DFT results

formula  space group  method  result
RuCsIO₆  P312  r2SCAN  hole effective mass mh* in the (001) plane 1.1 m_e
InCu₂BS₄  I-4  r2SCAN  hole effective mass mh* in the (001) plane 1.4 m_e; mh* (∥ c) 1.6 m_e
CsRbHgBr4  P21/m  r²SCAN+rVV10  hole effective mass along [010] 0.40 m_e; effective hole mass along a direction 10° from the a axis 6.5 m_e; hole mass 10° off the ab-plane normal 13 m_e
AlCuLa₂Se₅  Cmc2₁  r2SCAN  hole effective mass along [010] 0.30 m_e; effective hole mass parallel to a 1.4 m_e; mh* (∥ c) 1.6 m_e
NH4SbO2  P21/c  r²SCAN+rVV10  hole effective mass along [010] 1.3 m_e; effective hole mass along a direction tilted 15° from the c axis 2.3 m_e; hole effective mass at 15° from the a* axis 3.6 m_e
orpiment (As2S3)  P21/c  r²SCAN+rVV10  effective hole mass along a direction tilted 3° from the c axis 0.55 m_e; hole effective mass along [010] 1.6 m_e; hole effective mass at 3° from the a* axis 6.0 m_e
Nd6N3S4Br  Pnma  r2SCAN  hole effective mass along [010] 0.73 m_e; effective hole mass parallel to a 5.8 m_e
CoLiK₂F₆  Immm  r²SCAN+U  effective hole mass parallel to a 11 m_e
Ga₂MgBa₂P₄  C2/m  r2SCAN  effective hole mass along a direction tilted 9° from the c axis 0.27 m_e; hole effective mass at 9° from the a* axis 3.2 m_e; hole effective mass along [010] 4.8 m_e
NaGeVSe3  P21/m  r²SCAN+rVV10  hole effective mass along [010] 0.41 m_e; effective hole mass along a direction tilted 4° from the c axis 0.57 m_e; hole effective mass at 4° from the a* axis 3.4 m_e
PtMnBaO₆  P312  r2SCAN  hole effective mass mh* in the (001) plane 6.5 m_e
ThSm₂S₅  Pnma  r2SCAN  effective hole mass parallel to a 0.81 m_e; mh* (∥ c) 0.86 m_e; hole effective mass along [010] 1.9 m_e